Simulation summary

Formula, Symmetry, Case, Functional, Remark, Result
Ca₂PaPuAs₄, "P2/m, monoclinic", -, HSE06 hybrid DFT, -, computed minimum direct band gap 0.09 eV
glassy TiSiOx (Ti:Si = 70:30), -, -, r2SCAN meta-GGA, a learned potential made the glass, static relative permittivity 14.289
HfPtSe3Te, Cm, "sheet, 1 layer", r2SCAN+D3(BJ), -, density of states N(E) averaged over approximately E_F ± 0.2 eV 0.183 states/eV per atom
C12H15NO4, P-1, -, r2SCAN+rVV10, -, energy offset between the first and second valence bands 0.26 eV
Ti₄MnGa₃, "Pmm2, orthorhombic", -, r2SCAN meta-GGA, -, Curie point T_c 546 K; mean-field estimate of the ordering temperature 844 K; Curie–Weiss θ 844 K; magnon band width 508 meV
Cs₂La₂HfSe₆, "C2/m, monoclinic", -, r2SCAN+rVV10, -, "hole effective mass along the b axis 0.71 mₑ; m*_h,a 1.0 mₑ; hole effective mass m_h* normal to the (001) plane 17 mₑ"
C₃₀H₃₈O₆, "P1̄, triclinic", -, r2SCAN+rVV10 shifted to the HSE06 gap, -, refractive index in the long-wavelength limit 1.79; ε_∞ 3.21; real part of the complex refractive index at 589 nm 1.93; static electronic birefringence 0.545; birefringence at 589 nm 0.831; optical absorption edge at 1 μm⁻¹ (direct transitions only) 2.82 eV
Sr₄Cu₃Ga, "Pmm2, orthorhombic", -, r2SCAN meta-GGA, -, main component V_zz of the EFG tensor at Ga -5.59 ×10²¹ V/m²; gallium electric field gradient (EFG) asymmetry parameter 0.42; absolute value of eQV_zz/h at the gallium nucleus 23.1 MHz; maximum gallium nuclear quadrupole resonance (NQR) frequency 11.9 MHz
Sr₃Mg₇In₄, "C2/m, monoclinic", -, r2SCAN meta-GGA, -, atomic volume 27.9 A^3/atom
LiTlHPO₃, "C2, monoclinic", "Tl vacancy defect (Vac_Tl), in equilibrium with the host's decomposition products", r2SCAN+rVV10 with HSE06 band edges, further charges may be stable, defect formation energy E^f for a mid-gap Fermi level 0.96 eV
ReTcO6, Fm-3m, -, r2SCAN meta-GGA, -, atomic volume 13.1 A^3/atom
Zr₂MnGa, "P4/mmm, tetragonal", -, r2SCAN meta-GGA, -, absolute value of eQV_zz/h at the manganese nucleus 10.3 MHz; maximum manganese nuclear quadrupole resonance (NQR) frequency 3.10 MHz; main component V_zz of the EFG tensor at Ga -7.06 ×10²¹ V/m²; gallium electric field gradient (EFG) asymmetry parameter 0.00; absolute value of eQV_zz/h at the gallium nucleus 29.2 MHz; maximum gallium nuclear quadrupole resonance (NQR) frequency 14.6 MHz
Na₃HF₂, "Immm, orthorhombic", -, r2SCAN+D3(BJ)-ATM, -, lowest zone-centre optic mode frequency (negative when imaginary) 161.4 cm^-1; average high-frequency dielectric constant 2.092; long-wavelength refractive index n_∞ averaged over polarisation directions 1.446
RhPt₃Sn, "Cmcm, orthorhombic", -, r2SCAN meta-GGA, -, magnetic moment 0.14 μ_B/atom
baddeleyite (zirconium(IV) oxide), -, "Ge incorporated on the Zr sublattice (Ge_Zr), optimal growth conditions for forming the defect", r2SCAN with HSE06 band edges, further charges may be stable, defect formation energy E^f for a mid-gap Fermi level 1.45 eV
YMg₁₄Zr, "Pm, monoclinic", -, r2SCAN meta-GGA, -, main component V_zz of the EFG tensor at Y -0.96 ×10²¹ V/m²; yttrium electric field gradient (EFG) asymmetry parameter 0.34; main component V_zz of the EFG tensor at Zr -3.45 ×10²¹ V/m²; zirconium electric field gradient (EFG) asymmetry parameter 0.93; absolute value of eQV_zz/h at the zirconium nucleus 14.7 MHz; maximum zirconium nuclear quadrupole resonance (NQR) frequency 3.93 MHz